Calculated properties

Formula	Symmetry	Method	Result
Ba2Ag5In4	Fmmm	r²SCAN	unit cell volume (44 atoms) 1162 Å³
Sc3In2Te6	C2/m	r2SCAN+rVV10	unit-cell volume (Z = 2) 679.8 Å³
HgCu4S3Se2	Cm	MACE-MPA-0 (machine-learned potential)	volume of the unit cell 411.7 Å³; number of atoms in the cell 20
VWN₂Se₂	No. 123	PBE+D3(BJ)	unit cell volume (6 atoms) 84.22 Å³
BaGe₂O₄	No. 148	r²SCAN	volume of the conventional unit cell (hexagonal axes) 803.9 Å³; number of atoms in the cell 42; volume per atom 19.14 Å³
Ta₂Ni₉Cu	No. 123	r²SCAN	volume of the unit cell (Z = 1) 138.7 Å³
ScYAlN3	P3m1	PW91	volume of the unit cell 68.96 Å³; number of formula units Z 1; volume per atom 11.49 Å³
Sc₃Ga	No. 139	r²SCAN	unit cell volume (8 atoms) 169.8 Å³
Cd₂SeTe	No. 156	PBE	unit cell volume (4 atoms) 130.9 Å³; volume per atom 32.72 Å³
AlMoO₃(PO₄)	No. 14	r2SCAN+rVV10	unit cell volume 522.8 Å³; number of atoms in the cell 40
Cs₂CuMnI₅Cl	No. 42	r²SCAN	cell volume 1548 Å³; number of atoms in the cell 40; volume per atom 38.70 Å³
LiTaPtZn	No. 216	LAK	unit cell volume 237.4 Å³; number of formula units Z 4